DFT results

DFT (r2SCAN) run on InNb₃O₉ in P2₁ finished: cell volume = 315.6 Å³, number of formula units Z = 2, volume per atom = 12.14 Å³
MACE-MPA-0 (machine-learned potential) run on DyLaRu₆B₄ in P6/mmm finished: cell volume = 163.8 Å³, number of atoms in the cell = 12
DFT (LDA) run on Hf₄CF₃ in Pm3̄m finished: cell volume = 101.8 Å³, number of formula units Z = 1
r2SCAN+rVV10 run on Rb₂TlPaBr₈ in P2/m finished: cell volume = 502.3 Å³, number of atoms in the cell = 12